DFT results

Compound; Symmetry; Functional; Remark; Result
Al4Sb3Se; Pmm2; r²SCAN; -; conventional cell volume (8 atoms) 180.6 Å³
Cs2Rh2NiS4 (cesium rhodium nickel sulfide); Cmcm; PET-OMat-S (machine-learned potential); -; "volume of the conventional unit cell 940.2 Å³; number of formula units Z 4; volume per atom 26.12 Å³"
Mg-Sr-Zn compound MgSr2Zn; Fm-3m; MS0; -; "volume of the unit cell 537.1 Å³; number of formula units Z 4; volume per atom 33.57 Å³"
V2O5 (vanadium oxide); Cc; r²SCAN; -; "unit cell volume 376.9 Å³; number of formula units Z 4"
KAcPoTe; P-6m2; r2SCAN+rVV10; -; "conventional cell volume 343.6 Å³; number of formula units Z 2; volume per atom 42.95 Å³"
TiNbRh4; F-43m; revPBE; -; "unit cell volume (Z = 4) 381.1 Å³; volume per atom 15.88 Å³"
ordered In1.5Ga0.5O3; R3; MACE-MPA-0 (machine-learned potential); -; unit cell volume (hexagonal axes, 30 atoms) 370.1 Å³
Ba2RuBiO6 (barium ruthenium bismuth oxide); Fm-3m; GGA-PBEsol; not the ground state; "conventional cell volume 602.0 Å³; number of atoms in the cell 40"
LaAl2Si2 (lanthanum aluminum silicide); P-3m1; r2SCAN-L; -; "volume of the unit cell 107.7 Å³; number of formula units Z 1"
H2AlCl5; P1; DFT-LDA; -; "volume of the conventional unit cell 157.6 Å³; number of formula units Z 1; volume per atom 19.70 Å³"
KHgAs (potassium mercury arsenide); P6_3/mmc; PET-OMAD-S (machine-learned potential); -; "unit-cell volume (6 atoms) 176.3 Å³; volume per atom 29.39 Å³"
MgCdZnTe3; Cm; PET-OMAD-S (machine-learned potential); -; "cell volume (Z = 2) 381.2 Å³; volume per atom 31.76 Å³"
InGaBAlP4; Pm; HSE; -; "unit cell volume 153.8 Å³; number of atoms in the cell 8"
Li-Cd-Pt-Sn compound LiCdPtSn; F-43m; GGA-PBEsol; -; "unit cell volume (Z = 4) 275.6 Å³; volume per atom 17.23 Å³"
Cs2AgBiCl6 double perovskite; Fm-3m; revPBE; -; "volume of the conventional unit cell 1404 Å³; number of formula units Z 4; volume per atom 35.11 Å³"
face-centered cubic Co; -; GGA-PBE; -; "cell volume V 43.97 Å³; number of atoms in the cell 4"
CuPtCr3Te4; P3m1; r²SCAN; -; volume of the unit cell (9 atoms) 219.2 Å³
HfZr2Si3O12; P2; GGA-PBEsol; -; "volume of the conventional unit cell 281.5 Å³; number of atoms in the cell 18"
NaScS2 (sodium scandium sulfide); R3m; AM05; -; "cell volume V (hexagonal axes) 241.4 Å³; number of atoms in the cell 12"
LiVO3; R3c; r²SCAN; -; "cell volume V (hexagonal axes, Z = 6) 282.6 Å³; volume per atom 9.420 Å³"
HoNbO3 (holmium niobium oxide); Ima2; r²SCAN; -; "cell volume 499.6 Å³; number of formula units Z 8"
Cu2MgSe2 (copper magnesium selenide); R-3m; r²SCAN; -; "cell volume (hexagonal axes) 269.8 Å³; number of formula units Z 3; volume per atom 17.99 Å³"
K4Pb2BiSb3 (potassium lead bismuth antimonide); Cm; r²SCAN; -; "unit cell volume (Z = 2) 849.1 Å³; volume per atom 42.45 Å³"
LiTlMnCl4 (lithium thallium manganese chloride); P2_1/m; r2SCAN+U+rVV10; -; "unit cell volume 331.8 Å³; number of atoms in the cell 14"
CdClF; R-3m; r2SCAN+rVV10; -; "unit cell volume (hexagonal axes) 337.1 Å³; number of formula units Z 6; volume per atom 18.73 Å³"
Mg3Hg3Zn2O8 (magnesium mercury zinc oxide); P4mm; MACE-MPA-0 (machine-learned potential); -; "cell volume 198.6 Å³; number of formula units Z 1"
ZnHg3SeTe3; R3m; GGA-PBEsol; -; "volume of the conventional unit cell (hexagonal axes) 753.3 Å³; number of formula units Z 3"
CsCl-type TaMo; -; MS2; -; "unit cell volume 32.80 Å³; number of formula units Z 1; volume per atom 16.40 Å³"
In10Pb3Te3; P4/mmm; r2SCAN+rVV10; -; cell volume (Z = 1) 467.7 Å³
SrLaO2Cl; Cmcm; r2SCAN+rVV10; -; "volume of the unit cell (20 atoms) 424.4 Å³; volume per atom 21.22 Å³"
Ba-Ir-In compound BaIrIn4; Pmma; r²SCAN; -; "conventional cell volume (12 atoms) 307.6 Å³; volume per atom 25.63 Å³"
BaSr3AsBiO; I4mm; GGA-PBEsol; -; "volume of the unit cell 420.7 Å³; number of atoms in the cell 14"